crystal & space group & theory & remark & result \\
\hline
MoMn5Co6 & Immm & DFT (r2SCAN) & - & conventional cell volume 288.0 Å³; number of formula units Z 2; volume per atom 12.00 Å³ \\
CTe₁₄ & R-3m & HSE06+D3 & - & unit cell volume (hexagonal axes) 1862 Å³; number of formula units Z 3 \\
Sr(H2SO4)(HSO4)2 & P-1 & r2SCAN+rVV10 & - & cell volume 465.6 Å³; number of formula units Z 2; volume per atom 11.64 Å³ \\
ferroelectric LiNbO₃ & - & DFT (LDA) & - & cell volume (hexagonal axes, 30 atoms) 305.0 Å³; volume per atom 10.17 Å³ \\
Cu2CdSnS2Se2 & C2 & r2SCAN-L & - & volume of the conventional unit cell (Z = 2) 370.3 Å³ \\
BaZn₂CTe & P3m1 & DFT-PBE & - & volume of the conventional unit cell 113.9 Å³; number of formula units Z 1 \\
RuFe & Pm-3m & DFT-PBE & - & conventional cell volume 25.95 Å³; number of atoms in the cell 2 \\
Al₄GaN₅ & I-4 & DFT-PBEsol & - & cell volume 213.1 Å³; number of formula units Z 2; volume per atom 10.65 Å³ \\
AlInGa₂As₃Sb & Amm2 & hybrid DFT (HSE06) & - & volume of the conventional unit cell 411.7 Å³; number of formula units Z 2 \\
ZrSiO4 & F-43m & MACE-MPA-0 (machine-learned potential) & - & unit cell volume 579.1 Å³; number of atoms in the cell 24; volume per atom 24.13 Å³ \\
Ni₈AlGe₃ & Pm & DFT (r2SCAN) & - & volume of the unit cell 137.0 Å³; number of formula units Z 1 \\
beta-YF3-type LuF₃ & - & DFT (r2SCAN) & - & volume of the unit cell (16 atoms) 185.4 Å³ \\
FeAl12Mo11O36 & Cm & r2SCAN+U & - & volume of the unit cell 1428 Å³; number of formula units Z 2 \\
Ga₂AlSb₃ & Cm & SOGGA & - & cell volume (Z = 4) 684.3 Å³ \\
CuFe₂S₄ & R3m & DFT (r2SCAN) & - & unit-cell volume (hexagonal axes) 652.7 Å³; number of atoms in the cell 42; volume per atom 15.54 Å³ \\
TaNO2F6 & C2/m & BEEF-vdW & - & unit cell volume (20 atoms) 305.9 Å³ \\
Ti₆CP₅ & P2/m & SevenNet-l3i5 (machine-learned potential) & - & volume of the conventional unit cell 174.6 Å³; number of atoms in the cell 12 \\
Cd₂HgZnS₄ & Pm & DFT (LDA) & - & unit cell volume 183.5 Å³; number of formula units Z 1 \\
KFeVO₄ & I-4 & DFT-PBE & - & volume of the unit cell (14 atoms) 258.3 Å³; volume per atom 18.45 Å³ \\
NbBi & I4₁md & SevenNet-0 (machine-learned potential) & - & cell volume 193.2 Å³; number of atoms in the cell 8 \\
KNa₃ & Fm-3m & DFT-PBE & - & unit cell volume 692.9 Å³; number of formula units Z 4; volume per atom 43.31 Å³ \\
Ca₄SnO₅ & I4/m & r2SCAN+rVV10 & - & conventional cell volume 284.4 Å³; number of atoms in the cell 20; volume per atom 14.22 Å³ \\
MoRu₅ & P-6m2 & PET-MAD-S 1.6 (machine-learned potential) & - & unit cell volume 83.19 Å³; number of formula units Z 1 \\
AuZn₂Ga & P4/mmm & SCAN & - & volume of the conventional unit cell (4 atoms) 62.39 Å³; volume per atom 15.60 Å³ \\
Li₂NbBiO₆ & R3 & PET-OMAD-S+D3(BJ) (machine-learned potential) & - & unit-cell volume (hexagonal axes) 337.3 Å³; number of formula units Z 3; volume per atom 11.24 Å³ \\
LiMnSb & P4/nmm & hybrid DFT (HSE06) & not the ground state; doubtful & unit cell volume 142.8 Å³; number of formula units Z 2 \\
BN & P-6m2 & r2SCAN+rVV10 & - & volume of the unit cell 35.23 Å³; number of formula units Z 2 \\
In₂Ga₃P₃TeSe₂ & Pmm2 & DFT (LDA) & - & unit cell volume 264.8 Å³; number of formula units Z 1 \\
NiMoCl₆ & R-3 & SOGGA & - & unit cell volume (hexagonal axes, 24 atoms) 472.9 Å³; volume per atom 19.71 Å³ \\
Li5AgH4At2 & C222 & optB88-vdW & - & unit cell volume (24 atoms) 389.9 Å³ \\
NiAu₂In & P4/mmm & DFT (r2SCAN) & - & volume of the conventional unit cell (4 atoms) 65.72 Å³; volume per atom 16.43 Å³ \\
Hf₅Ru₃ & P4/mmm & DFT-PBEsol & - & conventional cell volume (8 atoms) 140.6 Å³ \\